rhombohedral CrGaO₃ in R3̄ / HSEsol / theoretical band gap: 5.04 eV
diamond-cubic silicon, vacancy-assisted diffusion of substitutional Ge on Si sites, q=0 / DFT-r2SCAN / migration barrier (in all three dimensions): 0.56 eV / top of the highest hop in which the guest moves: 0.38 eV
orthorhombic mercuric fluoride in Pnma, uniaxial strain ε = +1% along [100] / DD-r2SCANH / theoretical smallest direct gap: 4.135 eV
perovskite potassium zinc fluoride, under biaxial strain of +1.5% in the (001) plane / DFT-HSE06 / theoretical band gap: 6.13 eV
monoclinic Bi₂AsSe in P2/c / r2SCAN+rVV10 / nearest neighbours (Bi–As): 2.79 Å / nearest neighbours (Bi–Se): 2.93 Å
Ca4NiO6 in R-3c / r2SCAN+U / electrons per atom (filled shells, Ni 3d): 8.0 / band centre from the valence band top (filled shells, Ni 3d): -3.49 eV / electrons per atom (filled shells, O 2p): 5.2 / band centre from the valence band top (filled shells, O 2p): -1.66 eV
B3 beryllium telluride / HSE06+D3 / energy of formation: -0.45 eV per atom
tetragonal C₁₂H₁₀Br₂Te in I4₁ / r2SCAN+rVV10 / electrons per atom (filled shells, C 2p): 3.1 / electrons per atom (filled shells, H 1s): 0.7 / band centre from the valence band top (filled shells, H 1s): -5.20 eV / electrons per atom (filled shells, Te 5s): 1.8 / band centre from the valence band top (filled shells, Te 5s): -10.68 eV / electrons per atom (filled shells, Te 5p): 3.1
C2/c Bi₂Se₃O₁₀(110) with a P3̄m1 Sb₂Te(0001) overlayer / r2SCAN+rVV10 (remark: this method failed a lab check: work of separation) / work of separation: 0.19 J/m²
chalcopyrite ZnSiP2 in I-42d, (110) surface / DFT-r2SCAN / surface semilocal electron affinity: 4.07 eV / surface semilocal ionisation energy: 5.62 eV
orthorhombic Zn₃Cd₂MgTe₆ in Pmm2 / DFT-PBEsol / lowest optical phonon at the zone centre (negative if imaginary): 27.51 cm⁻¹
tetragonal InCo₄Ge₆ in I4̄2m / DFT-r2SCAN / interband ε2 (0.5 eV): 52 / interband ε2 (0.75 eV): 24 / interband ε2 (1 eV): 18 / interband ε2 (1.25 eV): 16 / interband ε2 (1.5 eV): 16 / interband ε2 (2 eV): 18